Computed values

formula	space group	theory	remark	result
La2Co2AlC	Immm	DFT (r2SCAN)	-	Cv (T = 50 K) 45.6 J/(mol K); Cv (T = 100 K) 86.4 J/(mol K); Cv (T = 200 K) 119.4 J/(mol K); Cv (T = 298 K) 132.0 J/(mol K); Cv (T = 600 K) 144.0 J/(mol K); Cv (T = 1000 K) 147.6 J/(mol K)
NiPdSn4	P4/mmm	DFT (r2SCAN)	-	formation energy relative to the convex hull 14 meV/atom; cohesion energy 3.86 eV atom⁻¹; density of states at the Fermi level 0.37 per eV per atom; band value of the electronic specific heat coefficient 5.16 mJ/(mol K²); theoretical density 8.28 g/cm³; formation energy E_f calculated with spin–orbit coupling (SOC) -0.220 eV atom⁻¹
CaLaAu2	P21/m	DFT (r2SCAN)	-	formation energy relative to the convex hull 0.0 meV/atom; cohesion energy 4.10 eV atom⁻¹; density of states at the Fermi level 0.71 per eV per atom; band value of the electronic specific heat coefficient 6.72 mJ/(mol K²); theoretical density 9.00 g/cm³; formation energy E_f calculated with spin–orbit coupling (SOC) -0.900 eV atom⁻¹
Co2Ni	Pnma	PBEsol+DMFT	-	electronic specific heat coefficient C_el/T 57.66 mJ/(mol K²)
Ca12PtZn6	Im-3	DFT (r2SCAN)	-	formation energy relative to the convex hull 104 meV/atom; cohesion energy 2.27 eV atom⁻¹; density of states at the Fermi level 0.85 per eV per atom; band value of the electronic specific heat coefficient 38.2 mJ/(mol K²); theoretical density 3.24 g/cm³; formation energy E_f calculated with spin–orbit coupling (SOC) -0.190 eV atom⁻¹
Zr3Rh2Ag	P4/mmm	DFT (r2SCAN)	-	formation energy relative to the convex hull 97 meV/atom; cohesion energy 5.66 eV atom⁻¹; density of states at the Fermi level 0.86 per eV per atom; band value of the electronic specific heat coefficient 12.12 mJ/(mol K²); theoretical density 8.79 g/cm³
WNi4Pd3	I4/mmm	DFT (r2SCAN)	-	formation energy relative to the convex hull 102 meV/atom; cohesion energy 4.83 eV atom⁻¹; density of states at the Fermi level 0.67 per eV per atom; band value of the electronic specific heat coefficient 12.64 mJ/(mol K²); theoretical density 12.02 g/cm³; formation energy E_f calculated with spin–orbit coupling (SOC) 0.034 eV atom⁻¹
amorphous Hf-Si-La-O (cation ratio Hf:Si:La = 56:26:18)	-	r²SCAN+rVV10	a learned potential made the glass	vibrational entropy S_vib at 300 K 2.37 k_B per atom; ZPE 74.5 meV/atom